Calculated properties

Within PET-OMat-S (machine-learned potential), ZrRhAs (space group F-43m) is found to have a lowest optical phonon frequency at Γ (imaginary shown as negative) of 182.5 cm-1, an orientation-averaged phonon thermal conductivity at 300 K of 19.30 W/mK and a directionally averaged lattice thermal conductivity at 300 K without isotope scattering of 19.70 W/mK. Within hybrid DFT (HSE06), YPd3O6 (space group Cmmm) is found to have a calculated Eg of 0.00 eV. Ti6IrHg (space group Pm-3) was studied in DFT (r2SCAN), where its absolute local spin moment on Ti including SOC equals 0.28 Bohr magnetons. Pd2In3 (space group P-3m1) was studied in DFT (r2SCAN), where its Tc (μ* = 0.10) equals 0.00 K and its Tc (μ* = 0.16) equals 0.00 K. a (101)-oriented Mn2Co4Ga2C surface (space group I4/mmm) (16.8 Å film) was studied in DFT (PBEsol), where its work function Φ equals 4.95 eV. Within HSE06+SOC, the InxAl1−xAs (x = 0.4375)/GaAs1−xSbx (x = 0.375) heterojunction, strained to InP (001) is found to have a conduction band step from In0.4375Al0.5625As to GaAs0.625Sb0.375 of -0.216 eV, a valence band step from GaAs0.625Sb0.375 to In0.4375Al0.5625As of -0.675 eV, a calculated band gap of In0.4375Al0.5625As of 1.528 eV and a calculated band gap of GaAs0.625Sb0.375 of 0.637 eV. Within DFT (PBEsol), B3PAsSb (space group P3m1) is found to have a static dielectric constant of 10.7. Within DFT (r2SCAN), Zr5ZnBi3 (space group P63/mcm) is found to have a mean interband ε″ (800–2500 nm) of 37.